r2SCAN+rVV10 with HSE06 band edges gives orthorhombic Co2Si(001) on top of rhombohedral InSe(0001) (remark: this method failed a lab check: a barrier's change between two metals on one substrate) an electron injection barrier of 0.58 eV and a hole injection barrier of 0.55 eV. r²SCAN gives Cr2Fe5 in I4/mmm an average atomic basin volume of chromium from Bader analysis of 12.1 Å³ and an average atomic basin volume of iron from Bader analysis of 12.1 Å³.